triclinic Cu5 Li2 O14 Si4 [P-1, No. 2] by r²SCAN+U => mean Bader charge (Li) 0.91 e, mean Bader charge (Cu) 1.26 e, mean Bader charge (Si) 3.31 e, mean Bader charge (O) -1.53 e
orthorhombic C1 Se1 Sn1 Zn1 [I212121, No. 24], substitutional arsenic impurity at the selenium site, dopant: As, 12.5% by WC => density of states within about 0.4 eV of the Fermi level 0.169 states/eV per atom
La(CN2)Cl [P21/m], S on N's site, site 2e at 0.12 0.25 0.88 by DFT-HSE06 => transition level above valence band (+1/-1) 3.07 eV, transition level below conduction band (+1/-1) 1.60 eV
monoclinic ordered SnTe0.25S0.75 [Pm, No. 6], holes by r²SCAN + SOC (remark: The undoped crystal's own electrons and holes change the coefficient by 10 μV/K or more up to 10¹⁸ per cm³ at 600 K and up to 10¹⁹ at 900 K, and the second set's often at heavier doping and lower temperature too. Those values hang on the gap, and on giving electrons and holes the same relaxation time. r2SCAN usually makes a gap too narrow. HSE06 gives these bands a gap of 0.66 eV) => Seebeck coefficient at 600 K (doping 1e+18 per cm³) 457 μV/K, Seebeck coefficient at 600 K (doping 1e+19 per cm³) 334 μV/K, Seebeck coefficient at 600 K (doping 1e+20 per cm³) 137 μV/K, Seebeck coefficient at 600 K (doping 1e+21 per cm³) 41 μV/K
orthorhombic Ca2CmO4 [Pbam, No. 55] by r²SCAN shifted to the HSE06 gap => refractive index at 589 nm (along a) 2.22, refractive index at 589 nm (along b) 2.70, refractive index at 589 nm (along c) 2.26
trigonal Ac1 O6 Rh1 Te1 [P312, No. 149] by DFT-r2SCAN => field gradient Vzz (Rh) -0.22 ×10²¹ V/m², field gradient's asymmetry (Rh) 0.00, field gradient Vzz (Ac) -33.8 ×10²¹ V/m², field gradient's asymmetry (Ac) 0.00, field gradient Vzz (Te) 5.10 ×10²¹ V/m², field gradient's asymmetry (Te) 0.00
Rb2Y2Te3S [P3m1] by r²SCAN+rVV10 => energy above hull 33 meV/atom, cohesive energy 4.37 eV/atom, density 4.65 g/cm³, formation energy with spin-orbit coupling -1.752 eV/atom
orthorhombic O5 P1 Ta1 [Pnma, No. 62], oxygen monovacancy, Wyck. 4a, frac. coords. 0 0 0, most defect-favoring growth limit by r²SCAN with HSE06 band edges (remark: further charges may be stable; By its imaginary polar vibration the perfect crystal would distort at 0 K, and these numbers are for the undistorted form) => formation energy with Fermi level at valence band top (charge +2) -4.49 eV, formation energy with Fermi level at valence band top (charge +1) -0.94 eV, formation energy with Fermi level at valence band top (charge 0) 3.13 eV
monoclinic C12H12Br2CuN2 [C2/c, No. 15] by DFT-HSE06 => sizes of the largest moments within atomic spheres (Cu) 0.66 μB
MnRh2O4 [Fd-3m] by r²SCAN+U => net magnetic moment 0.00 μB per atom
SnVSbO6 [P-31c] by r²SCAN+U => mean Bader charge (Sn) 2.63 e, mean Bader charge (V) 1.98 e, mean Bader charge (Sb) 3.08 e, mean Bader charge (O) -1.28 e
Nb4VMo [P-3m1] by DFT-r2SCAN => permittivity at 633 nm (ε1) -4.5, permittivity at 633 nm (ε2) 26
alpha-quartz SiO2 [P3221, No. 154], applied [0001]–[11-20] shear of +1.5% by DFT-r2SCAN (remark: doubtful) => hole mass (harmonic mean over directions) 3.597 m_e
monoclinic N1 Sb1 Se1 [P21/c, No. 14] by r²SCAN+rVV10 => volume 32.1 Å³ per atom
hexagonal Ag2 F6 Hf1 [P-62m, No. 189] by DFT-r2SCAN => strongest Raman line 510 cm-1, strongest Raman line percent of area 32, strongest Raman line efficiency 25 ×10⁻⁹ per cm per sr, total Raman efficiency 80 ×10⁻⁹ per cm per sr, mean electronic permittivity 2.99
tetragonal ordered Cd0.2Zn0.8O [I-4m2, No. 119] by r²SCAN, of the electrons alone, at long wavelengths => birefringence 0.014, refractive index 2.275
monoclinic Bi1 O4 V1 [C2, No. 5] by r²SCAN shifted to the HSE06 gap + SOC => onset of direct absorption at 1 per μm 4.16 eV, calculated onset above band gap 0.18 eV, onset of direct absorption at 10 per μm 4.57 eV, direct absorption at 589 nm 0.00 per μm, efficiency of an ideal solar cell 0.5 μm thick by direct absorption 0.0 %
monoclinic In4 N12 P6 S1 [Cm, No. 8], holes by r²SCAN + SOC (remark: The undoped crystal's own electrons and holes change the coefficient by 10 μV/K or more up to 10¹⁹ per cm³ at 900 K, and the second set's often at heavier doping and lower temperature too. Those values hang on the gap, and on giving electrons and holes the same relaxation time. r2SCAN usually makes a gap too narrow. HSE06 gives these bands a gap of 1.52 eV) => Seebeck coefficient at 600 K (doping 1e+18 per cm³) 702 μV/K, Seebeck coefficient at 600 K (doping 1e+19 per cm³) 504 μV/K, Seebeck coefficient at 600 K (doping 1e+20 per cm³) 307 μV/K, Seebeck coefficient at 600 K (doping 1e+21 per cm³) 114 μV/K
Ba3MgTa2O9 [P-3m1], La on Ba's site, site 1a at 0 0 0 by r²SCAN with HSE06 band edges (remark: further charges may be stable) => unpaired electrons (charge +1) 0.00, unpaired electrons (charge 0) 1
trigonal Co3 Cu3 Mo4 [P3m1, No. 156] by DFT-PBEsol => formation energy 0.31 eV per atom
monoclinic S2 Se1 Sn1 Te1 Zr1 [Cc, No. 9], superlattice period 1 + 1 by SevenNet-l3i5 (machine-learned potential) => formation energy -0.79 eV per atom
monoclinic H2 O4 S1 [P21/c, No. 14] by DFT-HSE06 => calculated band gap 8.39 eV
monoclinic Cs3 F6 Zn1 [C2/m, No. 12] by DFT-r2SCAN => site moments (Zn) 0.26 μB
rhombohedral In2 Mn1 O6 Ti1 [R3, No. 146], temp. 600 K by r²SCAN+U => lattice thermal conductivity (a) 3.6 W/(m K), lattice thermal conductivity (b) 3.6 W/(m K), lattice thermal conductivity (c) 3.5 W/(m K)